First-principles data

DFT-PBEsol run on La2AuZnSi2 [#187] finished: c-axis resistivity–mean free path product = 61.14 10⁻¹⁶ Ω m², polycrystalline Poisson's ratio ν (Hill average) = 0.283, polycrystalline longitudinal sound velocity = 4.496 km s⁻¹, polycrystalline shear wave velocity = 2.475 km s⁻¹, ΘD (elastic) = 291.5 K
DFT (r2SCAN) run on C15 Laves phase TaV2 (remark: without LO-TO splitting) finished: top zone-centre optical mode = 361 cm-1
DFT-PBEsol run on Hg3BiI3 [#6], [010] axis strained uniaxially by -1.5% finished: energy relative to the unstrained structure = 0.471 meV atom⁻¹, tension-positive uniaxial stress = -0.256 GPa
r²SCAN+rVV10 run on β-KBiS2(10-11)/tetragonal SnO2(100) stack finished: interfacial work of separation = 0.619 J/m², shortest interfacial contact distance = 2.52 angstrom, potential step due to the interface dipole = -1.84 eV
DFT (r2SCAN) run on Ti7TaC8 [#225] finished: calculated energy gap = 0.00 eV
DFT (r2SCAN) run on Mg2Pt9Sn [#123] finished: avg. Im ε_inter for λ from 800 to 2500 nm = 37
r²SCAN+rVV10 run on fluorite-type NiSi2(110)/cubic GaP(110) stack finished: shortest interfacial contact distance = 2.29 angstrom, potential step due to the interface dipole = 0.158 eV
r²SCAN+rVV10 run on Y2In3SnTe6 [#12] finished: PDOS(EF) of tellurium 5p orbitals per eV per atom of Te = 0.24